Formula & Symmetry & Theory & Formation energy [eV atom⁻¹] \\
\hline
Cr3Ga2Mo3 & Pmm2, no. 25 & DFT-r2SCAN & -0.01 \\
As2F7K & P21/c, no. 14 & r²SCAN+rVV10 & -2.50 \\
Ca2Ga3Pt4Si & P-4m2, no. 115 & DFT-r2SCAN & -0.95 \\
C3Sn2Zr5 & R-3m, no. 166 & DFT-r2SCAN & -0.92 \\
Bi4Cd2PbSn & I-4, no. 82 & PET-OMAD-S (machine-learned potential) & 0.15 \\
Na3Sc7Zr3S15 & Cm & DFT-r2SCAN & -1.98 \\
LiMg2InSb4 & Pc & DFT-r2SCAN & -0.33 \\
BiBr4Li & P2/c, no. 13 & DFT-r2SCAN & -1.11 \\